Calculated properties

Ti2Si2O7 in C2/m, (110) surface plane; the study of adsorption in HSE06+D4 (starting from r²SCAN's structures); HSE06-D4 adsorption energy of CO -0.61 eV